First-principles data

Na3AgBi2O6 (space group C2) by HSE06 → unit cell volume 334.6 Å³, number of atoms in the cell 24